SrCoOSe in P63mc by DFT (r2SCAN) => shear modulus 31.3 GPa, modulus of elasticity 80.6 GPa, Poisson's coefficient ν 0.29, mass density 5.01 g/cm3, modulus of hydrostatic compression 62.7 GPa, universal anisotropic index 0.08
CuSbSe in Pmn21 by DFT (r2SCAN) => shear modulus 22.0 GPa, modulus of elasticity 59.8 GPa, Poisson's coefficient ν 0.36, mass density 6.84 g/cm3, modulus of hydrostatic compression 72.2 GPa, universal anisotropic index 0.35
MnLiAs in #129 by DFT (r2SCAN) => shear modulus 31 GPa, modulus of elasticity 76 GPa
Ti₅ZnN₆ in #12 by DFT (r2SCAN) => shear modulus 178 GPa, modulus of elasticity 441 GPa, Poisson's coefficient ν 0.24, mass density 5.64 g/cm3, modulus of hydrostatic compression 279 GPa, universal anisotropic index 0.01